DFT results

LaNi2P2 (space group I4/mmm) by r2SCAN → unit cell volume (Z = 2) 154.6 Å³, volume per atom 15.46 Å³